Simulation summary

Task: estimate the GGA-PBEsol result for hexagonal close-packed Os.
Answer: volume of the conventional unit cell 27.77 Å³ and number of atoms in the cell 2

Q: What does r2SCANh give for BaFeTeO6 (C2)?
A: The volume of the unit cell is 265.3 Å³ and the number of formula units Z is 2.

Q: What does r2SCAN+D4+SOC give for C2H12Al2N2 (P2_1/c)?
A: The unit cell volume is 342.8 Å³ and the number of formula units Z is 2.

Task: estimate the r²SCAN result for CaCu2Sn2 (P4/nmm).
Answer: cell volume V (10 atoms) 209.8 Å³